r2SCAN predicts that Ag2Au2In [C2/c] has a density of 13.24 g/cm³, an energy above competing phases of 20 meV/atom, a cohesive energy of 3.13 eV/atom and a states at Fermi level of 0.29 per eV per atom. HSE06 predicts that the Tl-Sn-Bi compound TlSnBi [No. 160] (remark: doubtful: it includes the strain energy of another functional's geometry) has a formation energy of 0.05 eV per atom. r2SCAN predicts that the InAlP2(110)/Hf interface has an interface energy of -1.05 J/m². r2SCAN+rVV10 gives C12H10O2S2 [No. 14] a quadrupole coupling size (S) of 25.7 MHz and a highest NQR line (S) of 13.1 MHz. r2SCAN gives Sc2W3O12 (scandium tungstate) [No. 198] a shear modulus of 25 GPa and a Young's modulus of 63 GPa. r2SCAN predicts that HfTiSbP [P-3m1] has a nearest neighbours (Ti–P) of 2.48 Å, a nearest neighbours (Hf–P) of 2.56 Å and a nearest neighbours (Ti–Sb) of 2.82 Å. r2SCAN predicts that BaTi(PO4)2 [P-3m1] (remark: has imaginary modes) has a most imaginary phonon frequency of -91 cm-1, a highest phonon frequency of 1207 cm-1 and a highest longitudinal phonon frequency at gamma of 1203 cm-1. r2SCAN gives TiMnFeSb [F-43m] a states at the Fermi level of 0.88 per eV per atom. r2SCAN+rVV10 predicts that Pa3IBr7 [No. 156] has a mean electron effective mass of 34.00 electron masses. r2SCAN+rVV10 gives PdAs2(111) with a Mg(0001) overlayer a work of separation of 2.04 J/m², a shortest distance across of 2.54 Å and a contact potential of -0.657 eV. r2SCAN gives Li3NdTm2Se6 (lithium neodymium thulium selenide) [No. 12] a mean electron effective mass of 0.45 electron masses. vdW-DF3-opt2 predicts that copper(II) aluminate spinel has a net magnetic moment of 0.14 μB per atom. r2SCAN with HSE06 band edges predicts that Cl on S's site in zinc-blende CdS [F-43m] (in the growth that favours it most) (remark: further charges may be stable) has a formation energy with Fermi level at valence band top (charge +1) of -1.37 eV and a formation energy with Fermi level at valence band top (charge 0) of 0.71 eV. HSE06 predicts that the Ni-Cu-In compound Ni2CuIn [No. 47] (remark: doubtful: it includes the strain energy of another functional's geometry) has an energy relative to the I4/mmm structure of 66.42 meV/atom. r2SCAN and r2SCAN+rVV10 gives Ag2(NH3)4SO4 [P-421c] an electronic permittivity of 2.83, an ionic permittivity of 2.56, a refractive index of 1.68, a birefringence of 0.126, a reflectance below the gap of 0.065 and an electronic polarisability of 19.8 Å³ per formula unit. As measured, Ag2(NH3)4SO4 (P-421c) has a refractive index of 1.6899 (single crystal, along c, 293 K). LDA gives a (10-10)-oriented surface of Mg-Rh-Pt compound Mg3RhPt2 [No. 164] (3.8 Å film) (remark: doubtful) a density of states within about 0.2 eV of the Fermi level of 0.798 states/eV per atom. r2SCAN + SOC gives CB electrons in IrBiP (iridium bismuth phosphide) [No. 14] (remark: The undoped crystal's own electrons and holes change the coefficient by 10 μV/K or more up to 10¹⁸ per cm³ at 300 K, up to 10¹⁹ at 600 K and up to 10²⁰ at 900 K, and the second set's often at heavier doping and lower temperature too. Those values, of which some even have their sign reversed, hang on the gap, and on giving electrons and holes the same relaxation time. r2SCAN usually makes a gap too narrow. HSE06 gives these bands a gap of 0.44 eV) a highest power factor over relaxation time (with a coefficient of at least 100 microvolt per K, 300 K) of 7.5 ×10¹⁰ W/(m K² s) and a highest power factor over relaxation time (with a coefficient of at least 100 microvolt per K, 600 K) of 25 ×10¹⁰ W/(m K² s). PBEsol predicts that the neutral Pt vacancy in Pt-Ni-Al compound PtNiAl2 [No. 119] (36-atom cell, from the pure elements) has a formation energy of 2.48 eV. r2SCAN predicts that the Cr-Ni compound CrNi5 [No. 65] has a net magnetic moment of 0.85 μB per atom. r2SCAN + SOC gives Hf2TiPt4Sb4 (hafnium titanium platinum antimonide) [No. 121] (remark: The undoped crystal's own electrons and holes change the coefficient by 10 μV/K or more up to 10¹⁸ per cm³ at 900 K, and the second set's often at heavier doping and lower temperature too. Those values hang on the gap, and on giving electrons and holes the same relaxation time. HSE06 gives these bands a gap of 1.19 eV) a undoped conductivity over relaxation time (a, 600 K) of 0.00097 ×10¹⁸ per Ω m s, a undoped conductivity over relaxation time (a, 900 K) of 0.038 ×10¹⁸ per Ω m s, a undoped conductivity over relaxation time (c, 600 K) of 0.00032 ×10¹⁸ per Ω m s and a undoped conductivity over relaxation time (c, 900 K) of 0.014 ×10¹⁸ per Ω m s. r2SCAN gives the Ti-Pd-Zn compound TiPd8Zn2 [No. 71] a nearest neighbours (Pd–Zn) of 2.56 Å and a nearest neighbours (Ti–Pd) of 2.67 Å. r2SCAN+rVV10 gives amorphous Al59Si26Zr15 oxide (remark: a learned potential made the glass) a harmonic heat capacity (100 K) of 0.217 J/(g K), a harmonic heat capacity (150 K) of 0.365 J/(g K), a harmonic heat capacity (200 K) of 0.492 J/(g K), a harmonic heat capacity (250 K) of 0.596 J/(g K), a harmonic heat capacity (300 K) of 0.679 J/(g K) and a harmonic heat capacity (400 K) of 0.797 J/(g K). r2SCAN predicts that LiGaCl3 (lithium gallium chloride) [No. 62] has an electron Frohlich coupling of 6.81, a hole Frohlich coupling of 6.75 and a mean longitudinal polar phonon of 35 meV. r2SCAN predicts that NbMn6RuAs2 [P4mm] has a volume of 14.8 Å³ per atom.